Computed values

Dy1 Ni2 P2 (space group I4/mmm); r2SCAN meta-GGA; plasma frequency ωp 4.31 eV; RMS Fermi velocity 5.61 ×10⁵ m/s; resistivity–mean free path product (ρλ) 15.3 ×10⁻¹⁶ Ω m²; minimum plasma frequency 4.09 eV; maximum Drude plasma frequency 4.72 eV; ρλ along the most favorable axis 12.6 ×10⁻¹⁶ Ω m²
ordered TaW0.75Mo0.25 (space group Pmmm); r2SCAN meta-GGA; plasma frequency ωp 7.19 eV; RMS Fermi velocity 6.61 ×10⁵ m/s; resistivity–mean free path product (ρλ) 7.17 ×10⁻¹⁶ Ω m²; minimum plasma frequency 6.42 eV; maximum Drude plasma frequency 7.88 eV; ρλ along the most favorable axis 5.94 ×10⁻¹⁶ Ω m²
N1 Sc3 Zn1 (space group Cmmm); r2SCAN meta-GGA; plasma frequency ωp 1.07 eV; RMS Fermi velocity 1.43 ×10⁵ m/s; resistivity–mean free path product (ρλ) 70.8 ×10⁻¹⁶ Ω m²; minimum plasma frequency 0.89 eV; maximum Drude plasma frequency 1.16 eV; ρλ along the most favorable axis 56.9 ×10⁻¹⁶ Ω m²
In1 Se2 Ti1 (space group R3m); r2SCAN meta-GGA; plasma frequency ωp 3.37 eV; RMS Fermi velocity 4.21 ×10⁵ m/s; resistivity–mean free path product (ρλ) 19.6 ×10⁻¹⁶ Ω m²; minimum plasma frequency 1.60 eV; maximum Drude plasma frequency 3.97 eV; ρλ along the most favorable axis 14.3 ×10⁻¹⁶ Ω m²
Pt1 Si1 Zn1 (space group Pnma); r2SCAN meta-GGA; plasma frequency ωp 4.53 eV; RMS Fermi velocity 7.47 ×10⁵ m/s; resistivity–mean free path product (ρλ) 19.0 ×10⁻¹⁶ Ω m²; minimum plasma frequency 4.02 eV; maximum Drude plasma frequency 5.06 eV; ρλ along the most favorable axis 15.5 ×10⁻¹⁶ Ω m²
Al1 Cu6 Si1 (space group Pmm2); r2SCAN meta-GGA; plasma frequency ωp 7.09 eV; RMS Fermi velocity 9.03 ×10⁵ m/s; resistivity–mean free path product (ρλ) 9.32 ×10⁻¹⁶ Ω m²; minimum plasma frequency 6.35 eV; maximum Drude plasma frequency 8.23 eV; ρλ along the most favorable axis 7.40 ×10⁻¹⁶ Ω m²
Ag3 Ca1 Sb2 (space group Immm); r2SCAN meta-GGA; plasma frequency ωp 1.55 eV; RMS Fermi velocity 3.75 ×10⁵ m/s; resistivity–mean free path product (ρλ) 93.9 ×10⁻¹⁶ Ω m²; minimum plasma frequency 0.93 eV; maximum Drude plasma frequency 2.30 eV; ρλ along the most favorable axis 52.5 ×10⁻¹⁶ Ω m²
LaMgRhGe2 (space group I-4m2); r2SCAN meta-GGA; plasma frequency ωp 3.30 eV; RMS Fermi velocity 4.86 ×10⁵ m/s; resistivity–mean free path product (ρλ) 22.4 ×10⁻¹⁶ Ω m²; minimum plasma frequency 3.16 eV; maximum Drude plasma frequency 3.37 eV; ρλ along the most favorable axis 22.3 ×10⁻¹⁶ Ω m²